{"formula": "Ru₂CoPdSi₈", "sg": "R3m", "xc": "PET-OMat-S (machine-learned potential)", "volume of the unit cell (hexagonal axes, Z = 3) [Å³]": 534.2}
{"formula": "Ba₂ZnCuP₂", "sg": "P6̄m2", "xc": "HISS", "unit cell volume [Å³]": 144.0, "number of atoms in the cell": 6, "volume per atom [Å³]": 24.01}
{"formula": "CdCl₂", "sg": "R3̄m", "xc": "DFT-LDA", "unit cell volume (hexagonal axes) [Å³]": 209.1, "number of formula units Z": 3}
{"formula": "ordered Cs₀.₅Rb₀.₅Se₃", "sg": "P1", "xc": "r²SCAN", "cell volume (16 atoms) [Å³]": 560.7}